We ran r2SCAN+rVV10 on Ba3PdAs4 (Immm) and found that its lightness (L*) is 66, its CIELAB a* is 4, its CIE b* is -4 and its CIELAB chroma C* is 6.